Simulation summary

formula & space group & method & remark & result \\
\hline
monoclinic YCuGeS$_3$ & P2$_1$/m & GGA-PBEsol & - & unit cell volume 240.6 Å³; number of atoms in the cell 12 \\
Sr2OBrI & C2/m & SevenNet-l3i5 (machine-learned potential) & - & unit cell volume 686.3 Å³; number of atoms in the cell 20; volume per atom 34.32 Å³ \\
CsCl-type ScIr & - & PET-OMAD-S (machine-learned potential) & - & unit cell volume (2 atoms) 32.41 Å³ \\
rhombohedral Al$_4$NPAs$_2$ & R3m & r²SCAN & - & unit cell volume (hexagonal axes) 453.7 Å³; number of atoms in the cell 24 \\
rhombohedral Cu$_3$Sn$_2$Pb & R32 & HSE06 & - & unit cell volume (hexagonal axes, Z = 6) 708.0 Å³; volume per atom 19.67 Å³ \\
rhombohedral Zn$_3$In$_2$Te$_2$ & R-3m & SevenNet-0 (machine-learned potential) & doubtful: it relaxed to a cell whose proportions differ from the given one's by over 8% & unit cell volume (hexagonal axes) 550.2 Å³; number of formula units Z 3 \\
Na2FeTeO6 & C2/c & r²SCAN & - & unit cell volume (Z = 4) 484.0 Å³; volume per atom 12.10 Å³ \\
ZrGe2O6 & P-31m & r²SCAN & - & unit cell volume (9 atoms) 94.08 Å³ \\
tetragonal La$_{15}$CuO$_{24}$ & I4/m & HSEsol & - & unit cell volume 1309 Å³; number of atoms in the cell 80; volume per atom 16.36 Å³ \\
orthorhombic CdGaON & Pmc2$_1$ & r²SCAN & - & unit cell volume 109.4 Å³; number of formula units Z 2 \\
trigonal Ge$_3$Sn & P3m1 & PW91 & - & unit cell volume (8 atoms) 214.7 Å³; volume per atom 26.83 Å³ \\
monoclinic CdHgZn$_2$Te$_2$Se$_2$ & Pm & PET-MAD-S 1.6 (machine-learned potential) & - & unit cell volume 230.2 Å³; number of formula units Z 1 \\
tetragonal Al$_2$PAs & P-4m2 & PET-OMAD-S (machine-learned potential) & - & unit cell volume 173.1 Å³; number of atoms in the cell 8 \\
orthorhombic Zr$_3$GaO & Cmcm & r²SCAN & - & unit cell volume (Z = 4) 339.0 Å³ \\
In2GaAlP4 & P3m1 & GFN1-xTB (tight binding) & - & unit cell volume 191.4 Å³; number of formula units Z 1 \\
rhombohedral LaYSbAs & R3m & HSE06 & - & unit cell volume (hexagonal axes, Z = 3) 353.9 Å³ \\
HfNb2TiN2 & Pm & GGA-PBEsol & - & unit cell volume 79.78 Å³; number of formula units Z 1 \\
tetragonal HfTiInAl & P4mm & HSE12s+SOC & - & unit cell volume (4 atoms) 75.15 Å³; volume per atom 18.79 Å³ \\
tetragonal In$_2$GaPAs$_2$ & I-4m2 & PET-MAD-S 1.6 (machine-learned potential) & - & unit cell volume (12 atoms) 307.5 Å³; volume per atom 25.63 Å³ \\
rhombohedral Hg$_5$SSe$_2$Te$_2$ & R3m & rVV10 & - & unit cell volume (hexagonal axes) 982.9 Å³; number of formula units Z 3; volume per atom 32.76 Å³ \\
Sc2Te3 & R-3c & r2SCAN+rVV10 & - & unit cell volume (hexagonal axes) 902.1 Å³; number of atoms in the cell 30 \\
orthorhombic YBiRu$_2$O$_7$ & Imma & r²SCAN & - & unit cell volume 538.1 Å³; number of atoms in the cell 44 \\
orthorhombic ZnSn$_2$O$_5$ & Cmcm & GGA-PBEsol & - & unit cell volume 421.8 Å³; number of formula units Z 4 \\
full-Heusler Co$_2$FeAl & - & LDA & - & unit cell volume 172.3 Å³; number of formula units Z 4 \\
hexagonal ZnTe & P6$_2$22 & CHGNet 0.3.0+D3(BJ) (machine-learned potential) & - & unit cell volume 152.9 Å³; number of formula units Z 3 \\
orthorhombic FeCo$_4$Cu$_3$ & Pmmm & GGA-PBEsol & - & unit cell volume 86.84 Å³; number of formula units Z 1; volume per atom 10.85 Å³ \\
orthorhombic Zr$_3$MoSi$_2$Ge$_2$ & Pmm2 & r²SCAN & - & unit cell volume 143.1 Å³; number of atoms in the cell 8 \\
monoclinic Zr$_2$N$_2$Te & C2/c & r²SCAN & - & unit cell volume 1170 Å³; number of atoms in the cell 60 \\
trigonal Cd$_3$ZnSTe$_3$ & P3m1 & HSE06 & - & unit cell volume (8 atoms) 249.2 Å³ \\
Cs4RbAuO2S & P4/mmm & SevenNet-0 (machine-learned potential) & - & unit cell volume (Z = 1) 333.6 Å³; volume per atom 37.07 Å³ \\
orthorhombic CsNaSb$_2$ & Pnma & r2SCAN+rVV10 & - & unit cell volume 603.8 Å³; number of atoms in the cell 16 \\
zincblende MgS & - & LDA & - & unit cell volume (Z = 4) 175.6 Å³; volume per atom 21.95 Å³ \\